DFT results

HISS gives VCu₇ (Fm3̄m, no. 225) a N(E) within ~0.2 eV of E_F of 0.265 states/eV per atom, a degree of spin polarisation around E_F of -18.41 % and a largest single-site spin moment (m_max) of 2.484 μ_B.

r2SCAN meta-GGA predicts that MgTiNi₄ (F4̄3m, no. 216) (cell parameters taken from MgZrNi₄) has a N(E) within ~0.2 eV of E_F of 0.747 states/eV per atom, a G_Hill of 66.37 GPa, a VRH Young's modulus of 170.3 GPa, a single-crystal elastic constant C11 of 197.5 GPa, a single-crystal elastic constant C12 of 97.39 GPa and a single-crystal elastic constant C44 of 80.17 GPa.

revTPSS gives Y2HfO3 (I4/mmm) a N(E) within ~0.2 eV of E_F of 0.446 states/eV per atom.

DFT-LDA gives CaMg₃La₂Ni₄ (C222, no. 21) a N(E) within ~0.2 eV of E_F of 0.643 states/eV per atom.

SOGGA11 predicts that Mo₂AlC (R3̄m, no. 166) has a N(E) within ~0.2 eV of E_F of 1.112 states/eV per atom and an average Fermi velocity of 2.955 10⁵ m/s.

mBEEF predicts that Hf₃InN (Pmmm, no. 47) has a N(E) within ~0.2 eV of E_F of 0.612 states/eV per atom.

DFT-LDA predicts that VMoS₂Se₂ (C2/m, no. 12) has a N(E) within ~0.2 eV of E_F of 0.518 states/eV per atom.

MS-PBEl predicts that LaZrAs (P4/nmm) has a N(E) within ~0.2 eV of E_F of 0.816 states/eV per atom.